{"compound": "RbBaTaS4", "space_group": "Pnma, #62", "method": "r²SCAN+rVV10", "4p-projected electron count per Rb site in the occupied bands": 6.0, "Rb 4p-band center vs. VBM (occupied states) [eV]": -10.07, "5p-projected electron count per Ba site in the occupied bands": 6.0, "Ba 5p-band center vs. VBM (occupied states) [eV]": -12.11, "5d-projected electron count per Ta site in the occupied bands": 3.7, "3p-projected electron count per S site in the occupied bands": 4.8}
{"compound": "MnFe14Ge", "space_group": "Cmmm, #65", "method": "r2SCAN", "shortest Fe–Fe distance [Å]": 2.44, "distance between the nearest iron and germanium atoms [Å]": 2.49, "distance between the nearest manganese and iron atoms [Å]": 2.49}
{"compound": "Nb6Mo5Al", "space_group": "Immm, #71", "method": "r2SCAN", "volume [A^3/atom]": 16.7}
{"compound": "ErZnGa", "space_group": "P63mc, #186", "method": "r2SCAN", "bulk resistivity times mean free path along the axis where the product is largest [×10⁻¹⁶ Ω m²]": 110}
{"compound": "GaN (0001)A (P63mc) grown on AgCd2GaS4 (110) (Pmn21), lattice match 2", "method": "r²SCAN+rVV10 with HSE06 band edges", "valence band offset of the film with respect to the substrate [eV]": -0.0118, "conduction band offset of the film with respect to the substrate [eV]": 0.962}
{"compound": "ZnSnP2 (zinc tin diphosphide)", "space_group": "P-4m2, #115", "method": "GW (G0W0@r²SCAN)", "calculated minimum direct band gap [eV]": 1.40, "Z factor at the valence band edge": 0.76, "Z(CBM)": 0.78, "calculated band gap with SOC [eV]": 1.36, "calculated direct gap Eg,dir with spin-orbit coupling included [eV]": 1.38, "experimental value": "ZnSnP2 (I-42d): band gap = 1.62 eV; ZnSnP2 (chalcopyrite, I-42d): band gap = 1.45 eV"}
{"compound": "Ge (111) contacted by VB2", "method": "r²SCAN with HSE06 band edges", "remark": "this method failed its lab check", "electron injection barrier [eV]": 0.75, "hole injection barrier [eV]": -0.10}
{"compound": "ScPt2Ga4", "space_group": "P63/mmc, #194", "method": "r2SCAN", "ρ_calc [g/cm3]": 10.00, "E_compound − E_competing phases [meV per atom]": 47, "cohesive energy of the solid [eV/atom]": 4.59, "electronic density of states at the Fermi level N(EF) [per eV per atom]": 0.45}
{"compound": "Tl3La2CeS6", "space_group": "C2/m, #12", "method": "r²SCAN+rVV10", "net magnetic moment μ [μB/atom]": 0.08}
{"compound": "CaMgSnO4", "space_group": "Imma, #74", "system": "for T = 300 K", "method": "r2SCAN", "lattice component of thermal conductivity (κl) [W/m·K]": 7.9, "lattice thermal conductivity κ_pure of isotopically pure material [W/m·K]": 8.0, "lattice thermal conductivity of a polycrystal with 100 nm grains [W/m·K]": 5.4, "phonon thermal diffusivity Dph [mm²/s]": 3.2, "CV per unit volume [MJ/(m³ K)]": 2.46, "mode-heat-capacity-weighted average anharmonic linewidth as a percentage of frequency": 2.0}
{"compound": "TlOsOBr4", "space_group": "C2/m, #12", "method": "r²SCAN+rVV10", "6s-projected electron count per Tl site in the occupied bands": 1.8, "band center ε_6s − EF of occupied Tl states [eV]": -4.08, "6p-projected electron count per Tl site in the occupied bands": 0.8, "band center ε_6p − EF of occupied Tl states [eV]": -3.10, "5d-projected electron count per Os site in the occupied bands": 5.9, "band center ε_5d − EF of occupied Os states [eV]": -3.58}
{"compound": "cinnabar-type mercury(II) selenide", "method": "HSE06+D3", "calculated band gap [eV]": 1.26, "experimental value": "HgSe (F-43m): band gap = 0.0 eV (zero-gap material)"}
{"compound": "MgHfPdPt", "space_group": "F-43m, #216", "method": "r2SCAN", "Fermi-level DOS including spin-orbit effects [per eV per atom]": 0.50}
{"compound": "K2SrTa2O7", "space_group": "I4/mmm", "system": "at 3 GPa", "method": "PBEsol", "minimum optical phonon frequency ω_min at the Γ point (imaginary modes negative) [1/cm]": 67.56, "mean clamped-ion dielectric constant": 4.208, "isotropically averaged refractive index n(λ → ∞)": 2.051, "ne − no": -0.126}
{"compound": "PbZnSSe", "space_group": "P63mc, #186", "method": "PBEsol", "calculated minimum vertical band gap [eV]": 1.585}
{"compound": "VO (vanadium(II) oxide)", "space_group": "C2/m, #12", "method": "r²SCAN+U", "bulk modulus B [GPa]": 184}